Task: estimate the HSE06 result for ZnBa in Pm-3m.
Answer: unit cell volume (2 atoms) 69.98 Å³

Q: What does r2SCAN+rVV10 give for Cu2Mg4TiO8 in I4/mmm?
A: The unit cell volume is 294.9 Å³, the number of formula units Z is 2 and the volume per atom is 9.830 Å³.

Task: estimate the PBE result for In(OH)3 in R-3.
Answer: unit cell volume (hexagonal axes) 786.2 Å³ and number of formula units Z 12

Q: What does PET-OMat-S (machine-learned potential) give for GeSi3O8 in P2/m?
A: The unit cell volume is 101.4 Å³ and the number of formula units Z is 1.

Task: estimate the SevenNet-l3i5 (machine-learned potential) result for SrSiCO in P3m1.
Answer: unit cell volume 72.55 Å³ and number of formula units Z 1

Q: What does r2SCAN+rVV10 give for SnFe4Se9 in P-1?
A: The unit cell volume (Z = 4) is 997.4 Å³ and the volume per atom is 17.81 Å³.

Q: What does PET-OMat-S (machine-learned potential) give for YAsV2O8 in I-4m2?
A: The unit cell volume is 315.2 Å³ and the number of formula units Z is 2.

Q: What does PET-OMat-S (machine-learned potential) give for VZrN2 in Pmmn?
A: The unit cell volume is 82.83 Å³ and the number of atoms in the cell is 8.

Q: What does PBEsol give for KF in Fm-3m?
A: The unit cell volume (Z = 4) is 148.8 Å³.

Task: estimate the r2SCAN result for Ca3Li4F10 in I4/mmm.
Answer: unit cell volume 378.4 Å³ and number of formula units Z 2

Q: What does r2SCAN give for Zn4Ag2Pt2Ba3 in P-3m1?
A: The unit cell volume (Z = 1) is 287.3 Å³.

Q: What does PBE give for HCdOCl in P63mc?
A: The unit cell volume (Z = 2) is 128.9 Å³ and the volume per atom is 16.11 Å³.

Q: What does r2SCAN+rVV10 give for LiAsF6 (lithium hexafluoroarsenate(V)) in R-3?
A: The unit cell volume (hexagonal axes) is 263.8 Å³ and the number of atoms in the cell is 24.

Q: What does PBEsol give for Ni4NdSi in Cmmm?
A: The unit cell volume (Z = 2) is 160.9 Å³.

Q: What does r2SCAN+rVV10 give for Os4Te3Se2S3 in R3?
A: The unit cell volume (hexagonal axes) is 654.1 Å³, the number of formula units Z is 3 and the volume per atom is 18.17 Å³.

Task: estimate the r2SCAN result for Ge4ScBi3Te10 in Pm.
Answer: unit cell volume (18 atoms) 588.1 Å³ and volume per atom 32.67 Å³

Q: What does r2SCAN give for Pt12TiMg3 in P4/mmm?
A: The unit cell volume is 241.8 Å³ and the number of atoms in the cell is 16.

Task: estimate the EAM (force field) result for AuCoZr4 in I422.
Answer: unit cell volume (12 atoms) 246.2 Å³

Q: What does rev-vdW-DF2 give for SnFeS3 in R3m (remark: not the ground state)?
A: The unit cell volume (hexagonal axes, 15 atoms) is 280.4 Å³.

Task: estimate the r2SCAN result for TiGeSi in C2/c.
Answer: unit cell volume (Z = 4) 178.8 Å³ and volume per atom 14.90 Å³

Q: What does PET-OMAD-S (machine-learned potential) give for AlInS2 in Cc?
A: The unit cell volume is 370.7 Å³ and the number of formula units Z is 4.

Q: What does r2SCAN give for W2RhPt in Pmm2?
A: The unit cell volume (Z = 1) is 59.64 Å³.

Task: estimate the r2SCAN result for Hf3Ge2 in P4/mbm.
Answer: unit cell volume (Z = 2) 187.8 Å³

Q: What does r2SCAN+rVV10 give for InRhSc2 in P4/mmm?
A: The unit cell volume (Z = 1) is 77.36 Å³.